DFT results

magnesium ruthenium germanide (MgRuGe) (No. 129) / r2SCAN+rVV10 / magnetic moment 0.00 μB per formula unit
zirconium chloride (ZrCl4) (No. 13) / PBE / net magnetic moment per f.u. 0.00 μ_B
intermetallic Ni7Pd2 (No. 162) / r2SCAN (remark: another spin order may be lower) / magnetic moment per formula unit 5.74 μB
FeZrOF5 (Imma) / PBE / total spin moment 0.00 μB/formula unit
Ni2NbSi (Pnma) / r2SCAN / net moment per formula unit 0.00 μB
hafnium titanium nitride (HfTiN2) (No. 227) / r2SCAN / total spin moment 0.00 μB per formula unit
strontium calcium manganese oxide (SrCaMn4O8) (No. 71) / PBE+U / total magnetic moment 0.00 μB per formula unit
magnesium cadmium sulfide (Mg3CdS4) (No. 31) / r2SCAN / total moment μ_tot 0.00 μB per formula unit